r2SCAN run on NaNd2RuO6 (space group P21/c, #14) finished: maximum atomic-sphere spin moment excluding 4f moments = 1.59 μB, mean spin-splitting energy over the uppermost 1 eV of the occupied bands = 0.020 eV, mean spin splitting ⟨ΔE_s⟩ of the empty bands (lowest 1 eV) = 0.011 eV, energy of the lowest competing magnetic order relative to the lowest altermagnetic order = 0.5 meV per magnetic atom
r2SCAN run on NaPr2RuO6 (space group P21/c, #14) finished: maximum atomic-sphere spin moment excluding 4f moments = 1.59 μB, mean spin-splitting energy over the uppermost 1 eV of the occupied bands = 0.020 eV, mean spin splitting ⟨ΔE_s⟩ of the empty bands (lowest 1 eV) = 0.010 eV, energy of the lowest competing magnetic order relative to the lowest altermagnetic order = 0.2 meV per magnetic atom
r2SCAN run on HoFeC2 (space group Amm2, #38) finished: maximum atomic-sphere spin moment excluding 4f moments = 1.65 μB